DFT results

At the r2SCAN with HSE06 band edges level, a native tantalum interstitial in M-type YTaO₄ (remark: further charges may be stable) shows a ZPL position for hole capture by a center of charge +3 of 2.96 eV, a relaxation energy for hole capture in charge state +3 of 0.89 eV, a mean phonon energy Eph for capture of a hole by the +3 charge state of 55 meV, a Huang–Rhys factor (lower bound) for hole capture in the +3 charge state of 16.1 and an Eem (radiative h⁺ capture, initial charge +3) of 2.07 eV.
At the MACE-MPA-0 (machine-learned potential) level, BaIrO4 (space group C2/c) (remark: doubtful: it relaxed to a cell whose proportions differ from the given one's by over 8%) shows a mean atomic volume of 17.9 Å3/atom.
According to DFT-r2SCAN, Co₃Pd₂Fe₃ (space group P3m1) has a net magnetization of 1.79 μ_B/atom.
According to DFT-r2SCAN, VNiPt₁₄ (space group P4/mmm) has a N(EF) including spin-orbit coupling of 1.19 per eV per atom and a cohesive energy including spin-orbit coupling of 5.24 eV/atom.